[DD-RSH-CAM] rhombohedral BiKS2 [#166], interstitial H atom (H(i)): trap level Et − Ev (+1/-1) = 2.18 eV, trap depth Ec − Et (+1/-1) = 0.18 eV
[r2SCAN] monoclinic AuAg6Pt2 [#12]: (ρλ)_max (worst transport axis) = 14.5 ×10⁻¹⁶ Ω m²